Simulation summary

MgHgCl2 (space group R-3m) was studied in r²SCAN+rVV10, where its calculated minimum direct band gap equals 2.38 eV and its calculated band gap with SOC equals 1.79 eV.